DFT results

With r2SCAN, we obtain for LaYSc (No. 129) an energy above hull of 53 meV/atom, a cohesive energy of 3.97 eV/atom, a states at Fermi level of 1.35 per eV per atom, an unenhanced Sommerfeld coefficient of 9.54 mJ/(mol K²) and a density of 4.67 g/cm³.

Calculations on Cu6Sn5 with Zn on 2 of 10 Sn sites with r2SCAN yield a volume change on forming from the elements of -4.11 %, a heat of formation of -0.0349 eV/atom and an energy above competing phases of 0.023 eV/atom.

With r2SCAN, we obtain for LaIr2O6 (No. 162) a vibrational entropy (50 K) of 19.8 J/(mol K), a vibrational entropy (100 K) of 56.7 J/(mol K), a vibrational entropy (200 K) of 129.6 J/(mol K), a vibrational entropy (298 K) of 192.6 J/(mol K), a vibrational entropy (600 K) of 328.5 J/(mol K) and a vibrational entropy (1000 K) of 438.3 J/(mol K).

With r2SCAN, we obtain for Y2Mn5Co12 (No. 166) an energy above hull of 110 meV/atom, a cohesive energy of 4.32 eV/atom, a states at Fermi level of 0.42 per eV per atom, an unenhanced Sommerfeld coefficient of 18.6 mJ/(mol K²) and a density of 7.52 g/cm³.

Calculations on amorphous B49Si40P11 oxide with r²SCAN+rVV10 (remark: a learned potential made the glass) yield a vibrational entropy at 300 K of 1.65 k_B per atom and a zero-point energy of 117 meV/atom.

Calculations on Ba5Al4Bi5 (P4nc) with r²SCAN+rVV10 yield an energy above hull of 56 meV/atom, a cohesive energy of 3.54 eV/atom, a states at Fermi level of 0.55 per eV per atom, an unenhanced Sommerfeld coefficient of 18.1 mJ/(mol K²), a density of 6.32 g/cm³ and a formation energy with spin-orbit coupling of -0.765 eV/atom.

Calculations on Sc2RhO5 (No. 31) with PET-OMat, harmonic, at constant volume, on a structure that the potential relaxed and DFT didn't yield a harmonic heat capacity at 298 K by a learned potential of 150.4 J/(mol K).

With PBEsol+DMFT, we obtain for ZrNbW4Cr2N4 (No. 107) an electronic heat capacity coefficient γ of 12.11 mJ/(mol K²).

Calculations on Sc2S3 (C2/m) with r2SCAN yield a lowest optical phonon at the zone centre (negative if imaginary) of 128.1 cm⁻¹, a mean linear thermal expansion coefficient at 300 K of 10.50 10⁻⁶/K, a mean Grüneisen parameter at 300 K of 1.119, a heat capacity at constant pressure at 300 K of 112.95 J/(mol K) and an entropy at 298.15 K of 126.60 J/(mol K). Measurements on Sc2S3 (Fddd) find a standard entropy of 29.5 cal/(mol K) (298 K).

With r2SCAN, we obtain for Mg7Pt2Au2 (No. 44) an energy above hull of 14 meV/atom, a cohesive energy of 3.39 eV/atom, a states at Fermi level of 0.30 per eV per atom, an unenhanced Sommerfeld coefficient of 7.8 mJ/(mol K²), a density of 7.93 g/cm³ and a formation energy with spin-orbit coupling of -0.631 eV/atom.

Calculations on Mg8Rh (I4/mmm) with r2SCAN yield an energy above hull of 65 meV/atom, a cohesive energy of 2.24 eV/atom, a states at Fermi level of 0.31 per eV per atom, an unenhanced Sommerfeld coefficient of 6.57 mJ/(mol K²) and a density of 2.72 g/cm³.

With r2SCAN, we obtain for Pd4Se (No. 114) an isochoric heat capacity (50 K) of 51.0 J/(mol K), an isochoric heat capacity (100 K) of 93.0 J/(mol K), an isochoric heat capacity (200 K) of 115.0 J/(mol K), an isochoric heat capacity (298 K) of 120.0 J/(mol K), an isochoric heat capacity (600 K) of 123.5 J/(mol K) and an isochoric heat capacity (1000 K) of 124.5 J/(mol K). Experimentally, Pd4Se (P-421c) has a heat capacity of 137 J/(mol K) (298.15 K, calorimetry).

Calculations on MgCo4In6 (I-42m) with r2SCAN yield an energy above hull of 65 meV/atom, a cohesive energy of 3.16 eV/atom, a states at Fermi level of 0.24 per eV per atom, an unenhanced Sommerfeld coefficient of 6.2 mJ/(mol K²) and a density of 7.36 g/cm³.

Calculations on Hf4Cu2S (No. 12) with r2SCAN yield an energy above hull of 69 meV/atom, a cohesive energy of 5.70 eV/atom, a states at Fermi level of 0.64 per eV per atom, an unenhanced Sommerfeld coefficient of 10.64 mJ/(mol K²), a density of 11.47 g/cm³ and a formation energy with spin-orbit coupling of -0.535 eV/atom.

With r2SCAN, we obtain for NbNiGa (P63/mmc) an energy above hull of 75 meV/atom, a cohesive energy of 5.00 eV/atom, a states at Fermi level of 0.81 per eV per atom, an unenhanced Sommerfeld coefficient of 5.76 mJ/(mol K²) and a density of 8.64 g/cm³.

With r2SCAN, we obtain for BaMg3Pd (Pm-3m) an energy above hull of 30 meV/atom, a cohesive energy of 2.58 eV/atom, a states at Fermi level of 0.58 per eV per atom, an unenhanced Sommerfeld coefficient of 6.80 mJ/(mol K²) and a density of 3.81 g/cm³.

With r2SCAN, we obtain for La2Ni4GaSi3 (No. 115) an energy above hull of 14 meV/atom, a cohesive energy of 5.06 eV/atom, a states at Fermi level of 0.68 per eV per atom, an unenhanced Sommerfeld coefficient of 16.0 mJ/(mol K²) and a density of 6.76 g/cm³.

With r2SCAN, we obtain for Ag3GeF8 (No. 21) an energy above hull of 61 meV/atom, a cohesive energy of 3.44 eV/atom, a states at Fermi level of 0.44 per eV per atom, an unenhanced Sommerfeld coefficient of 12.4 mJ/(mol K²) and a density of 4.52 g/cm³.

Calculations on Cu3MgFe2O8 (No. 166) with r²SCAN+U yield an isochoric heat capacity (50 K) of 25 J/(mol K), an isochoric heat capacity (100 K) of 95 J/(mol K), an isochoric heat capacity (200 K) of 213 J/(mol K), an isochoric heat capacity (298 K) of 272 J/(mol K), an isochoric heat capacity (600 K) of 326 J/(mol K) and an isochoric heat capacity (1000 K) of 340 J/(mol K).

Calculations on WC-type CrC with r2SCAN yield an energy above hull of 89 meV/atom, a cohesive energy of 5.47 eV/atom, a states at Fermi level of 0.30 per eV per atom, an unenhanced Sommerfeld coefficient of 1.42 mJ/(mol K²) and a density of 6.49 g/cm³.

Calculations on La6MgRu2 (C2/m) with r2SCAN yield an energy above hull of 29 meV/atom, a cohesive energy of 4.44 eV/atom, a states at Fermi level of 0.61 per eV per atom, an unenhanced Sommerfeld coefficient of 12.87 mJ/(mol K²) and a density of 6.60 g/cm³.

With r2SCAN, we obtain for Y2GeS (R-3m) an energy above hull of 36 meV/atom, a cohesive energy of 5.46 eV/atom, a states at Fermi level of 0.17 per eV per atom, an unenhanced Sommerfeld coefficient of 1.64 mJ/(mol K²) and a density of 4.97 g/cm³.

With r²SCAN+rVV10, we obtain for Fr2AgBr4 (No. 139) an energy above hull of 28 meV/atom, a states at Fermi level of 0.45 per eV per atom, an unenhanced Sommerfeld coefficient of 7.42 mJ/(mol K²), a density of 5.55 g/cm³ and a formation energy with spin-orbit coupling of -1.311 eV/atom.

With PBEsol+DMFT, we obtain for Co3Si (No. 194) (-3% uniaxial strain along [1-100]) an electronic heat capacity coefficient γ of 18.924 mJ/(mol K²).

With PBEsol, we obtain for IrAl2 (No. 71) a lowest optical phonon at the zone centre (negative if imaginary) of 173.6 cm⁻¹, a mean linear thermal expansion coefficient at 300 K of 8.653 10⁻⁶/K, a mean Grüneisen parameter at 300 K of 1.913, a heat capacity at constant pressure at 300 K of 67.44 J/(mol K) and an entropy at 298.15 K of 80.94 J/(mol K).

Calculations on Sc3FeRh2 (P4/mmm) with PBEsol+DMFT yield an electronic heat capacity coefficient γ of 18.984 mJ/(mol K²).

Calculations on Ni2Ta9Se6 (No. 189) with r2SCAN yield an energy above hull of 27 meV/atom, a cohesive energy of 6.25 eV/atom, a states at Fermi level of 0.38 per eV per atom, an unenhanced Sommerfeld coefficient of 15.3 mJ/(mol K²), a density of 11.43 g/cm³ and a formation energy with spin-orbit coupling of -0.595 eV/atom.

Calculations on CrFe3Ir4 (No. 139) with PBEsol+DMFT yield an electronic heat capacity coefficient γ of 53.336 mJ/(mol K²).

With r2SCAN, we obtain for Na3RhO4 (No. 13) an energy above hull of 18 meV/atom, a cohesive energy of 3.89 eV/atom, a states at Fermi level of 0.21 per eV per atom, an unenhanced Sommerfeld coefficient of 3.92 mJ/(mol K²) and a density of 4.26 g/cm³.

Calculations on La2In3 (P4/mbm) with r2SCAN yield an energy above hull of 32 meV/atom, a cohesive energy of 3.66 eV/atom, a states at Fermi level of 0.64 per eV per atom, an unenhanced Sommerfeld coefficient of 7.50 mJ/(mol K²) and a density of 6.82 g/cm³.

With r2SCAN, we obtain for ScMg2Au8 (No. 12) an energy above hull of 25 meV/atom, a cohesive energy of 3.68 eV/atom, a states at Fermi level of 0.29 per eV per atom, an unenhanced Sommerfeld coefficient of 7.4 mJ/(mol K²), a density of 14.36 g/cm³ and a formation energy with spin-orbit coupling of -0.521 eV/atom.

Calculations on Ni3P2 (No. 115) with PBEsol+DMFT yield an electronic heat capacity coefficient γ of 9.435 mJ/(mol K²).